Calculated properties

Task: estimate the r2SCAN meta-GGA result for Mn<sub>6</sub>Co<sub>4</sub>Ga<sub>2</sub>Al<sub>3</sub> (I4/mmm).
Answer: calculated density 6.91 g cm⁻³, atomization energy per atom 3.91 eV atom⁻¹ and electronic density of states at the Fermi level N(E<sub>F</sub>) 0.36 per eV per atom

Q: What does r2SCAN meta-GGA give for ScHfAl (P6<sub>3</sub>/mmc)?
A: The calculated density is 6.82 g cm⁻³, the atomization energy per atom is 4.96 eV atom⁻¹ and the electronic density of states at the Fermi level N(E<sub>F</sub>) is 1.125 per eV per atom.

Task: estimate the r2SCAN meta-GGA result for Pt2NiSi (Fmmm).
Answer: calculated density 14.90 g cm⁻³, energy relative to competing phases 72 meV/atom, atomization energy per atom 5.68 eV atom⁻¹ and electronic density of states at the Fermi level N(E<sub>F</sub>) 0.26 per eV per atom

Task: estimate the r2SCAN+rVV10 result for Sb3AsO6 (P21).
Answer: calculated density 5.49 g cm⁻³, energy relative to competing phases 21 meV/atom and atomization energy per atom 4.25 eV atom⁻¹

Q: What does rev-vdW-DF2 give for titanium(III) oxychloride (TiOCl) (Pmmn)?
A: The calculated density is 3.40 g cm⁻³, the energy relative to competing phases is 16 meV/atom and the electronic density of states at the Fermi level N(E<sub>F</sub>) is 0.56 per eV per atom.
When it is measured, the density is 3.14 g/cm³ (FeOCl type, 293 K, pycnometry).

Task: estimate the r2SCAN+D4 result for La<sub>3</sub>SbO<sub>3</sub>F<sub>3</sub> (R-3m).
Answer: calculated density 5.96 g cm⁻³ and energy relative to competing phases 40 meV/atom

Task: estimate the r2SCAN meta-GGA result for Rb<sub>2</sub>PaTaSe<sub>6</sub> (P6<sub>3</sub>mc).
Answer: calculated density 5.54 g cm⁻³, energy relative to competing phases 43 meV/atom and atomization energy per atom 4.42 eV atom⁻¹

Q: What does r2SCAN meta-GGA give for LaPtPb (P-62m)?
A: The calculated density is 12.00 g cm⁻³, the energy relative to competing phases is -47 meV/atom, the atomization energy per atom is 5.15 eV atom⁻¹ and the electronic density of states at the Fermi level N(E<sub>F</sub>) is 0.39 per eV per atom.

Q: What does r2SCAN meta-GGA give for LiMn2F6 (P42nm)?
A: The calculated density is 3.65 g cm⁻³ and the atomization energy per atom is 4.42 eV atom⁻¹.

Q: What does r2SCAN+rVV10 give for Zn<sub>2</sub>Se<sub>4</sub>O<sub>9</sub> (P-1)?
A: The calculated density is 4.69 g cm⁻³ and the atomization energy per atom is 3.64 eV atom⁻¹.

Q: What does r2SCAN meta-GGA give for bismuth vanadate (BiVO<sub>4</sub>) (Pmn2<sub>1</sub>)?
A: The calculated density is 5.84 g cm⁻³ and the atomization energy per atom is 5.10 eV atom⁻¹.
Experimentally, BiVO4 (pucherite, Pbcn) has a density of 6.63 g/cm³ (calculated from unit cell, X-ray).

Task: estimate the r2SCAN meta-GGA result for ScIO<sub>5</sub> (P-1).
Answer: calculated density 5.01 g cm⁻³, energy relative to competing phases 63 meV/atom and atomization energy per atom 4.26 eV atom⁻¹